DFT results

[r2SCAN+rVV10] C6H14Cl2N8Sn (P21/c, monoclinic): mean Bader charge (Sn) = 1.92 e, mean Bader charge (C) = 0.58 e, mean Bader charge (N) = -0.84 e, mean Bader charge (H) = 0.20 e, mean Bader charge (Cl) = -0.72 e
[DFT (r2SCAN)] Na6ZnSn2 (C2/m): mean Bader charge (Na) = 0.76 e, mean Bader charge (Zn) = -0.57 e, mean Bader charge (Sn) = -2.00 e